* Sr3Ag9Ga2 (space group Immm): r2SCAN width of the hyperbolic frequency range 0.00 eV, mean interband ε″ (800–2500 nm) 47
* K3UO4 (space group P2/c): r²SCAN+U shifted to the HSE06 gap n(589 nm) at 13° from the a axis 1.76, refractive index along the b axis at 589 nm 1.82, refractive index n for 589 nm light polarised at 33° to the c axis 1.84